γ-Mg<sub>17</sub>Al<sub>12</sub>, chromium dissolved at low concentration / r2SCAN (remark: it replaces Mg; with a chemical potential of -0.03 eV for the replaced atom) / heat of solution from its element 0.19 eV
Hf (0001) [P6<sub>3</sub>/mmc] on a HfO<sub>2</sub> (111) [Fm-3m] substrate / r2SCAN+rVV10 with HSE06 band edges (remark: this method failed a lab check: a barrier's change between two metals on one substrate) / electron barrier 0.92 eV / hole barrier 4.52 eV; vs measured: Hf on HfO2: Schottky barrier for electrons = 2.15 eV (passive film grown on the metal, in electrolyte, internal photoemission)
RbAgPuTeSe<sub>2</sub> [P2<sub>1</sub>/m] / r2SCAN+rVV10 / states at Fermi level with spin-orbit coupling 0.52 per eV per atom
Ti3CBi [Cmcm] / r2SCAN+rVV10 / energy of formation -0.6 eV/atom
Ca<sub>2</sub>LaTaO<sub>6</sub> [R-3], molybdenum incorporated on the tantalum sublattice (MoTa), substitution level 1/7 / CAM-B3LYP / calculated gap between filled and empty levels 5.266 eV / net spin moment of the cell 1 μB / largest spin moment on one atom 0.609 μB
BaCdTe<sub>2</sub> [I-4m2] / SevenNet-l3i5 (machine-learned potential) / lowest optical phonon at the zone centre (negative if imaginary) 39.14 cm⁻¹
Ca<sub>2</sub>As<sub>2</sub>O<sub>7</sub> [P-1] / r2SCAN / elastic constant (C44) 31.6 GPa / elastic constant (C55) 59.3 GPa / elastic constant (C66) 40.5 GPa / elastic constant (C14) -0.7 GPa / elastic constant (C15) -18.1 GPa / elastic constant (C16) -22.1 GPa
Cs<sub>3</sub>Ag<sub>3</sub>Bi<sub>2</sub> [R-3m] / r2SCAN+rVV10 / electron density of states mass 0.39 m_e / effective density of conduction states at 300 K 6.1e+18 per cm³ / distance to the next conduction band 0.41 eV / hole mass 0.77 m_e / hole density of states mass 3.1 m_e / effective density of valence states at 300 K 1.4e+20 per cm³
Ga<sub>3</sub>Sn<sub>5</sub> [Cmmm] / r2SCAN / resistivity times mean free path along worst axis 7.83 ×10⁻¹⁶ Ω m²
Co<sub>3</sub>Nb(PO<sub>4</sub>)<sub>4</sub> [Pm] / r2SCAN+U / shear modulus 41.9 GPa / Young's modulus 99.2 GPa / Poisson ratio 0.18 / density 3.78 g/cm³ / hydrostatic bulk modulus 51.9 GPa / universal anisotropy index 0.54
ScNi<sub>2</sub>Si<sub>2</sub> [I4/mmm] / r2SCAN / phonon-limited resistivity at 300 K 16 μΩ cm
Sr2FeN2 [C2/m] / r2SCAN / largest atomic moment 2.59 μB / magnetisation 0.00 T / lead of parallel spins over the best other order -343.2 meV per magnetic atom
MgRuP [P4/nmm] / r2SCAN / mean Bader charge (Mg) 1.61 e / mean Bader charge (Ru) -0.53 e / mean Bader charge (P) -1.08 e
Y<sub>4</sub>CuAl [C2/c] / r2SCAN / Curie Weiss temperature 97 K
Ba<sub>2</sub>LaSbO<sub>6</sub> [R-3], n-type carriers / r2SCAN with spin–orbit coupling / highest power factor over relaxation time (300 K) 12 ×10¹⁰ W/(m K² s) / highest power factor over relaxation time (600 K) 30 ×10¹⁰ W/(m K² s) / highest power factor over relaxation time (900 K) 44 ×10¹⁰ W/(m K² s)
EuHBr [P4/nmm] / r2SCAN / magnetisation 1.31 T